Calculated properties

formula; symmetry; case; theory; r2SCAN+U BTE mode-averaged phonon linewidth normalized by frequency at room temperature [%]; relative contribution of phonon coherences to the lattice thermal conductivity at room temperature (BTE, r2SCAN+U) [%]
Sn3Mn2O8; P63mc; temperature: 300; Boltzmann equation in r²SCAN+U; 1.53; 4.89